Calculated properties

## Fe8O15H6 (Pm, monoclinic)
r²SCAN+U+rVV10 results
unit-cell volume: 260.7 Å³
number of formula units Z: 1

## PdTiP (P-62m, hexagonal)
HSE results
unit cell volume (9 atoms): 127.9 Å³

## AlGa2InSb4 (Cm, monoclinic)
DFT-LDA results
volume of the conventional unit cell (16 atoms): 469.3 Å³
volume per atom: 29.33 Å³

## AlGa2B2Sb5 (R3m, rhombohedral)
PET-MAD-S 1.6 (machine-learned potential) results
volume of the unit cell (hexagonal axes): 1466 Å³
number of formula units Z: 6

## ZnTa2O6 (P42/mnm)
GGA-PBE results
volume of the unit cell: 213.4 Å³
number of atoms in the cell: 18
volume per atom: 11.85 Å³

## Na2Zn3(SeO3)4 (C2/c)
PBE0 results
unit-cell volume: 1239 Å³
number of formula units Z: 4

## BaTiAs2O8 (P-3m1)
GGA-PBEsol results
unit cell volume (12 atoms): 182.2 Å³

## Ba6S5Te (C2/m)
B1WC results
cell volume V: 800.4 Å³
number of formula units Z: 2
volume per atom: 33.35 Å³

## ZnRuTm (Pnma, orthorhombic)
r²SCAN results
volume of the conventional unit cell: 214.0 Å³
number of formula units Z: 4

## wurtzite indium(III) nitride (P63mc, hexagonal)
PW91 results
cell volume V: 64.30 Å³
number of formula units Z: 2

## NiTiGe (Pnma, orthorhombic)
GGA-PBE results
conventional cell volume (Z = 4): 168.4 Å³

## Ba3ZnIn3 (C2/m)
r²SCAN results
cell volume: 1011 Å³
number of formula units Z: 4
volume per atom: 36.10 Å³

## Gd3MgHO5 (Cmc21)
r²SCAN results
unit cell volume (Z = 4): 569.6 Å³

## AlIn3As4 (P3m1, trigonal)
r²SCAN+rVV10 results
cell volume V (8 atoms): 213.6 Å³

## BiSnCuAu (P3m1, trigonal)
MACE-MPA-0 (machine-learned potential) results
unit cell volume (Z = 1): 91.30 Å³

## BiXeF9 (P-1, triclinic)
r²SCAN+rVV10 results
unit cell volume (Z = 2): 329.1 Å³
volume per atom: 14.96 Å³

## NaGe3P3 (Pmc21, orthorhombic)
B3LYP results
unit cell volume: 339.5 Å³
number of atoms in the cell: 14
volume per atom: 24.25 Å³

## In2ZrNa (P4/mmm, tetragonal)
GGA-PBE results
unit cell volume: 96.92 Å³
number of atoms in the cell: 4

## C15H13Br2MnN3 (P-1, triclinic)
r²SCAN+rVV10 results
unit cell volume (Z = 2): 752.1 Å³
volume per atom: 11.06 Å³

## Ta5W2 (R-3m)
HSE results
cell volume (hexagonal axes, 21 atoms): 364.5 Å³

## HfGeO4 (hafnium germanate) (I41/amd, tetragonal)
HSE results
volume of the unit cell (Z = 4): 278.6 Å³

## Fe4Al3Ge (I4/mmm)
r²SCAN results
conventional cell volume: 201.4 Å³
number of formula units Z: 2

## cubic lead(II) fluoride
GGA-PBEsol results
unit cell volume: 204.6 Å³
number of formula units Z: 4
volume per atom: 17.05 Å³

## MoW4Ta (Pm, monoclinic)
HSE12s+SOC results
cell volume V (6 atoms): 96.21 Å³

## MnCaGeO4 (Pnma, orthorhombic)
r²SCAN results
unit cell volume: 365.4 Å³
number of formula units Z: 4

## OsMn2Si (F-43m, cubic)
WC results
unit cell volume (16 atoms): 190.4 Å³
volume per atom: 11.90 Å³

## Sr6SeTe5 (C2/m, monoclinic)
GGA-PBEsol results
conventional cell volume (24 atoms): 842.1 Å³

## CaLi2C (P6/mmm, hexagonal)
r²SCAN results
volume of the unit cell: 67.92 Å³
number of atoms in the cell: 4

## Zn2Sn3S5 (I4/mmm, tetragonal)
SevenNet-l3i5 (machine-learned potential) results
cell volume V (20 atoms): 444.9 Å³

## MgPtZn (F-43m)
MS-PBEl results
conventional cell volume (Z = 4): 224.1 Å³

## Be5Ni3 (Im-3m, cubic)
r²SCAN results
volume of the conventional unit cell (16 atoms): 136.8 Å³

## GaAlCdS2Te2 (C2, monoclinic)
PET-OMat-S (machine-learned potential) results
conventional cell volume: 398.8 Å³
number of formula units Z: 2